C14H8MnN8 [C2/c] by r2SCAN+rVV10 → unit cell volume (Z = 4) 1410 Å³, volume per atom 11.37 Å³
BaAu2O2 [I41/amd] by MACE-MPA-0 (machine-learned potential) → unit cell volume (Z = 4) 386.5 Å³
MgB$_4$ON$_4$ [P3m1] by r2SCAN → unit cell volume (10 atoms) 65.40 Å³
chalcocyanite (CuSO$_4$) by MACE-MPA-0 (machine-learned potential) → unit cell volume (Z = 4) 293.3 Å³, volume per atom 12.22 Å³
RbLi₂InBr₆ [R-3, rhombohedral] by r2SCAN → unit cell volume (hexagonal axes) 993.7 Å³, number of formula units Z 3
CSi7 [P-4m2] by LDA → unit cell volume 134.8 Å³, number of formula units Z 1
WS2 [P63/mmc] by LDA → unit cell volume (Z = 2) 102.9 Å³
Ag$_6$TcF$_{12}$ (silver technetium fluoride) [R-3] by r2SCAN → unit cell volume (hexagonal axes) 856.1 Å³, number of formula units Z 3